At the r2SCAN+D4 level, GeAs2Te4 in R-3m shows a cell volume (hexagonal axes, 21 atoms) of 579.6 Å³. At the PET-OMat-S (machine-learned potential) level, WMnSb2 in P-3m1 shows a cell volume of 84.38 Å³ and a number of atoms in the cell of 4. According to DFT (r2SCAN), Mg3SbAsP4 in P-43m has a cell volume of 216.3 Å³ and a number of formula units Z of 1. At the r2SCAN+D3(BJ) level, Sn3TiSSe7 in P3m1 shows a cell volume of 298.2 Å³ and a number of formula units Z of 1. At the hybrid DFT (HSE06) level, ZnIn2 in I4/mcm shows a cell volume of 271.7 Å³ and a number of formula units Z of 4. According to DFT (r2SCAN), Zr9O2N4 in P-3c1 has a cell volume of 433.2 Å³ and a number of atoms in the cell of 30. According to r2SCAN+rVV10, Cs2Te3 in Cmc2_1 has a cell volume (Z = 4) of 892.2 Å³. At the DFT (PBE) level, FeTi3Mg2C in Fd-3m shows a cell volume (112 atoms) of 1663 Å³ and a volume per atom of 14.85 Å³.